Calculated properties

PET-OMat-S (machine-learned potential) predicts that GeSi9 (space group R3m) has a unit cell volume (hexagonal axes) of 621.0 Å³, a number of formula units Z of 3 and a volume per atom of 20.70 Å³.

r2SCAN+rVV10 gives CsPuBr2Cl6 (space group P-1) a unit cell volume of 310.8 Å³ and a number of formula units Z of 1.

SevenNet-0 (machine-learned potential) gives Y2Pt3Pd3 (space group Pmmm) a unit cell volume of 141.5 Å³, a number of formula units Z of 1 and a volume per atom of 17.69 Å³.

PET-OMat-S (machine-learned potential) predicts that Cu2InAlS3Te (space group P1) has a unit cell volume (8 atoms) of 177.8 Å³.

PET-OMat-S (machine-learned potential) gives YNi2P2 (space group P-3m1) a unit cell volume of 78.79 Å³ and a number of formula units Z of 1.

PET-MAD-S 1.6 (machine-learned potential) predicts that Hf4AuGa (space group I422) has a unit cell volume of 240.8 Å³ and a number of atoms in the cell of 12.

GGA-PBEsol predicts that HfRhNiSn (space group F-43m) has a unit cell volume (16 atoms) of 253.7 Å³.

GFN1-xTB (tight binding) gives In6P5As (space group R3) a unit cell volume (hexagonal axes) of 966.6 Å³ and a number of atoms in the cell of 36.

MS1 predicts that Cu4GaAl3 (space group P4/mmm) has a unit cell volume of 105.2 Å³ and a number of formula units Z of 1.

MACE-MPA-0 (machine-learned potential) predicts that Mg2Ru3O8 (space group C2/m) has a unit cell volume (Z = 2) of 298.3 Å³.

B1WC predicts that SrO (strontium oxide) (space group Pm-3m) has a unit cell volume of 29.12 Å³ and a number of formula units Z of 1.

GGA-PBE gives BaZnSb2 (space group I4/mmm) a unit cell volume of 490.4 Å³ and a number of formula units Z of 4.